Calculated properties

| compound | symmetry | method | lattice vibrational entropy at 50 K [J/(mol K)] | lattice vibrational entropy at 100 K [J/(mol K)] | lattice vibrational entropy at 200 K [J/(mol K)] | lattice vibrational entropy at 298 K [J/(mol K)] | lattice vibrational entropy at 600 K [J/(mol K)] | lattice vibrational entropy at 1000 K [J/(mol K)] |
|---|---|---|---|---|---|---|---|---|
| PdSn₄ | Ccce, #68 | r²SCAN | 41.5 | 103.0 | 181.5 | 229.5 | 316.0 | 379.5 |
| ThCr2Si2-type As₂LaPd₂ | - | r²SCAN | 39.0 | 94.0 | 169.0 | 216.5 | 302.0 | 365.5 |